Calculated properties

| Compound | Space group | Case | Theory | Result |
|---|---|---|---|---|
| orthorhombic InO6Sc3(111) surface | Pcca, #54 | - | r2SCAN meta-GGA | γ_surf 1.09 J/m² |
| Co3Ni | P63/mmc | - | r2SCAN meta-GGA | formation energy from the elements -0.02 eV atom⁻¹ |
| CsHI2 | C2/c | - | DFT-LDA | mean atomic volume 40.9 Å³/atom |
| rhombohedral B2H8RbTl | R-3m, #166 | - | r2SCAN meta-GGA | VB1–VB2 splitting 0.80 eV |
| CrB-type SiY | Cmcm, #63 | ε_[100] = +1.6%, uniaxial | HSE06 hybrid DFT | mean atomic volume 21.7 Å³/atom |
| monoclinic Cl2F4K2Re | P2_1, #4 | - | r2SCAN meta-GGA | density 3.39 g/cc; energy above the lowest-energy combination of other phases 35 meV/atom; atomisation energy per atom 4.05 eV atom⁻¹ |
| tetragonal C2La2Mo | P4_2/mnm, #136 | - | r2SCAN meta-GGA | elastic stiffness C11 218 GPa; elastic stiffness C12 64.3 GPa; elastic stiffness C13 75.7 GPa; elastic stiffness C33 162 GPa; elastic stiffness C44 51.0 GPa; elastic stiffness C66 70.2 GPa |
| tetragonal Al2Cr2FeMn | P4mm, #99 | - | r2SCAN meta-GGA | mean Mn spin magnetic moment including the spin polarization it induces 3.53 Bohr magnetons; mean Fe spin magnetic moment including the spin polarization it induces 1.97 Bohr magnetons |